First-principles data

At the DFT (r2SCAN) level, monoclinic CuHgO2 (copper mercury oxide) (#14) shows a shear modulus μ of 28 GPa and a Young's modulus E of 76 GPa. According to r²SCAN+rVV10, tetragonal Cu2MgSiTe4 (#121) has a shear modulus μ of 22 GPa and a Young's modulus E of 59 GPa.